First-principles data

Q: What does r2SCAN give for Ga as a dilute alloying solute in CoNi7Si8 [P-1, triclinic]?
A: The solution energy of Ga relative to its pure element is -0.08 eV, the solution energy of Ga at the solubility limit is 0.21 eV, the V(cell with one Ga solute) − V(pristine cell) is 2.1 Å3 and the enthalpy of solution at saturation relative to that from the pure element is 0.29 eV.